[r²SCAN+rVV10] Fe2SiO3Se in P-1, triclinic: volume of the conventional unit cell (Z = 8) = 822.6 Å³
[MACE-MPA-0 (machine-learned potential)] ordered Nb0.5Ta0.5 in Pm-3m, cubic: conventional cell volume (2 atoms) = 36.54 Å³
[PBEsol] GaYN2 in C2/m, monoclinic: volume of the unit cell (Z = 6) = 293.5 Å³, volume per atom = 12.23 Å³
[r2SCAN] Th3CsAs4 in R-3m, rhombohedral: unit cell volume (hexagonal axes, Z = 3) = 756.7 Å³
[r²SCAN+rVV10] Re6Tl5Se8Cl7 in R3c, rhombohedral: conventional cell volume (hexagonal axes, Z = 6) = 3972 Å³
[PBEsol] Hg2Pb3Se5 in R3m, rhombohedral: unit cell volume (hexagonal axes) = 1023 Å³, number of formula units Z = 3
[HSE06+D3] Al2Ga2TeSeS2 in Pm, monoclinic: cell volume V = 202.0 Å³, number of atoms in the cell = 8, volume per atom = 25.25 Å³
[WC] PbY6GeC2 in Fm-3m, cubic: unit cell volume = 890.8 Å³, number of formula units Z = 4